| crystal | symmetry | system | functional | remark | defect formation energy at mid-gap [eV] |
|---|---|---|---|---|---|
| K2SnS6O21 | P-3 | O vacancy, site 6g at 0.18 0.75 0.47, in the growth that favours it most | r²SCAN with HSE06 band edges | further charges may be stable | 0.53 |
| O6Si2Zr | No. 15 | point defect P_{Si}, in the growth that favours it most | r²SCAN with HSE06 band edges | further charges may be stable | -0.30 |
| monoclinic AlGaO3 | No. 12 | point defect Cr_{Ga}, in the growth that favours it most | r²SCAN with HSE06 band edges | - | 1.32 |
| chalcopyrite-ordered AsGa2Sb | - | point defect Va_{Sb}, in the growth that favours it most | r²SCAN+rVV10 with HSE06 band edges | - | 2.56 |
| pectolite (Ca2HNaO9Si3) | - | point defect La_{Ca}, site 2i at 0.36 0.9 0.14, in the growth that favours it most | r²SCAN with HSE06 band edges | further charges may be stable | 0.69 |
| HoCuS2 | Pnma | Cu-on-Ho antisite, in the growth that favours it most | r²SCAN with HSE06 band edges | further charges may be stable | 0.15 |
| Ag2Ga2S3Se | No. 5 | point defect Va_{Ag}, in the growth that favours it most | r²SCAN with HSE06 band edges | - | 0.09 |
| MgO2Zn | No. 26 | point defect Va_{O}, site 2a at 0 0.16 0.62, in the growth that favours it most | r²SCAN with HSE06 band edges | further charges may be stable | 1.17 |
| Na2CaP2S6·8H2O | No. 15 | point defect Va_{H}, site 8f at 0.14 0.5 0.8, in equilibrium with the phases into which the crystal would decompose | r²SCAN+rVV10 with HSE06 band edges | - | 1.54 |
| Bi2Mg2Sr | No. 164 | point defect Al_{Mg}, in the growth that favours it most | r²SCAN+rVV10 with HSE06 band edges | - | 0.42 |
| LiNb3O8 | No. 63 | point defect Pm_{Li}, in the growth that favours it most | r²SCAN with HSE06 band edges | further charges may be stable | -2.61 |
| double perovskite GeLa2MgO6 | - | point defect Va_{Ge}, in the growth that favours it most | r²SCAN with HSE06 band edges | further charges may be stable | 1.10 |
| Ba2S4Ti | No. 62 | point defect Al_{Ti}, in the growth that favours it most | r²SCAN+rVV10 with HSE06 band edges | further charges may be stable | 0.02 |
| C4H4BrN2NaO3 | C2/c | N vacancy, site 8f at 0.25 0.49 0.99, in equilibrium with the phases into which the crystal would decompose | r²SCAN+rVV10 with HSE06 band edges | - | 2.39 |
| I4Na2Pb | No. 65 | point defect Va_{Pb}, in the growth that favours it most | r²SCAN+rVV10 with HSE06 band edges | - | 1.64 |
| Gd2S3-type O3Y2 | - | point defect Va_{O}, site 4c at 0.36 0.25 0.56, in the growth that favours it most | r²SCAN with HSE06 band edges | - | -2.84 |